BiCd2O2(AsO4) [No. 36], holes in the valence band / r2SCAN + SOC (remark: The holes are so heavy that they may hop rather than move in bands, which the calculation assumes) / S (900 K, doping 1e+18 cm⁻³) 847 uV/K / S (900 K, doping 1e+19 cm⁻³) 649 uV/K / S (900 K, doping 1e+20 cm⁻³) 450 uV/K / S (900 K, doping 1e+21 cm⁻³) 248 uV/K
Ti2ZnN [No. 63] / DFT (r2SCAN) / average Bader charge of Ti 1.38 e / average Bader charge of Zn -0.83 e / average Bader charge of N -1.92 e
MgH4C4O6 [No. 15], n-type conduction / r2SCAN + SOC / S (900 K, doping 1e+18 cm⁻³) -791 uV/K / S (900 K, doping 1e+19 cm⁻³) -592 uV/K / S (900 K, doping 1e+20 cm⁻³) -394 uV/K / S (900 K, doping 1e+21 cm⁻³) -193 uV/K
C5H5CuIN3O [No. 15] / r2SCAN+rVV10 / principal EFG component Vzz at the Cu site -4.54 ×10²¹ V/m² / ηQ(Cu) 0.87 / magnitude of e²qQ/h at the Cu site 24.2 MHz / Cu NQR frequency ν_NQR (highest line) 13.5 MHz / principal EFG component Vzz at the O site -14.1 ×10²¹ V/m² / ηQ(O) 0.44
B3 magnesium monosulfide / DFT (r2SCAN) / mean on-site interatomic force constant (IFC) for Mg 113 N/m / mean on-site interatomic force constant (IFC) for S 127 N/m
alpha-nickel(II) molybdate [No. 12] / r2SCAN+U / μ0M 0.32 T
NaNpI4 [No. 12] / hybrid DFT (HSE06) / calculated smallest direct band-gap energy Eg,dir 2.69 eV
CH5NO2 [No. 7], at 1 gigapascals / HSE06+D3(BJ) / calculated direct gap Eg,dir 6.632 eV
Sc3Ir5B2 [No. 127] / DFT (r2SCAN) / Sc 3d partial density of states at the Fermi level per eV per Sc atom 0.086 / Ir 5d partial density of states at the Fermi level per eV per Ir atom 0.15 / B 2p partial density of states at the Fermi level per eV per B atom 0.065
BiTeO4 [No. 5], S_O defect, multiplicity 4, Wyckoff letter c, fractional position 0.1, 0.3, 0.36 / hybrid DFT (HSE06) / trap level Et − Ev (4+/0) 1.70 eV / trap depth Ec − Et (4+/0) 2.05 eV
UHg2 [No. 191] / DFT (r2SCAN) / ρ_calc 14.8 g/cc; vs experiment: density 15.29 g/cm³ (hexagonal)
BaPdIn [No. 12] / DFT (r2SCAN) / spectral width of the indefinite-permittivity range 0.00 eV / average interband ε₂ between 800 and 2500 nm 30
BaHfSnTe5 [I4/mmm] / DFT (r2SCAN) / volume per atom 34.1 Å^3/atom
Sc6Ni2Pd [No. 71], double counting: fixed, bands: r2scan, kelvin: 600 / r2SCAN+DMFT at 600 K with a fixed double counting, paramagnetic / DMFT-calculated electronic gap of the paramagnet 0.0 eV / DMFT quasiparticle mass enhancement m*/mb 1.02
Eu2SI2 [No. 166] / r2SCAN+rVV10 / principal EFG component Vzz at the Eu site 0.33 ×10²¹ V/m² / ηQ(Eu) 0.00 / magnitude of e²qQ/h at the Eu site 7.27 MHz / Eu NQR frequency ν_NQR (highest line) 2.18 MHz / principal EFG component Vzz at the S site -1.16 ×10²¹ V/m² / ηQ(S) 0.00
ScNpMoO6 [P42nm] / DFT (r2SCAN) / valence band effective density of states Nv at 300 K 1.3e+21 cm^-3 / E(VB) − E(VB−1) in the spin channel of the valence-band maximum 0.00 eV / energy spacing ΔE between the α- and β-spin valence-band tops 1.91 eV
vacancy-ordered double perovskite cesium hexachlorotellurate(IV) / r2SCAN+rVV10 / incompressibility 16 GPa
Na2PtO3 [No. 70] / DFT (r2SCAN) / hole mass along the b-axis 1.4 m₀ / hole eff. mass (c direction) 3.4 m₀ / hole effective mass along the a axis 3.7 m₀
Bi2Hg3S2Cl8 [No. 12] / r2SCAN+rVV10 / electron DOS mass mde 1.8 m₀ / conduction band effective density of states Nc at 300 K 6e+19 cm^-3 / splitting between the lowest and second-lowest conduction bands 0.14 eV / effective mass (holes) 2.3 m₀ / density-of-states mass md* for holes 6.0 m₀ / valence band effective density of states Nv at 300 K 3.6e+20 cm^-3
Au6CdZn3 [No. 11] / DFT (r2SCAN) / incompressibility 128 GPa
amorphous O75W25, Sb_W defect, site-averaged, EF at the VBM, relative to rhombohedral Sb and bcc W / DFT (r2SCAN) (remark: the same calculation in HSE06 failed its lab check; a learned potential made the glass) / ΔEf (charge state 0) 5.30 eV / ΔEf (charge state -1) 5.95 eV / ΔEf (charge state -2) 8.71 eV / ΔEf (charge state -3) 10.39 eV
Ti2S3Se [No. 6] / mBEEF / density of electronic states g(E) within roughly 0.4 eV on either side of the Fermi level 0.173 states/eV per atom
TiSe2–monolayer GaTe interface / r2SCAN+rVV10 with HSE06 band edges (remark: this method failed a lab check: a barrier's change between two contacts, against spectra) / Ec − EF at the interface 1.687 eV / EF − Ev at the interface 0.436 eV
MnSe(100) [Fm-3m] with a KF(100) [Fm-3m] overlayer / r2SCAN+rVV10 with HSE06 band edges / band offset VBM(film) − VBM(substrate) -5.92 eV / band offset CBM(film) − CBM(substrate) 0.287 eV